{"compound": "tetragonal Ag2BaF2Se2Sr", "space_group": "P4mm", "method": "r2SCAN + spin-orbit coupling", "intrinsic charge-carrier density (ni, 900 K) [cm⁻³]": 4.6e+15}
{"compound": "Ba2SiTe4", "space_group": "P21/m", "method": "HSE06 + spin-orbit coupling", "intrinsic charge-carrier density (ni, 900 K) [cm⁻³]": 4.2e+15}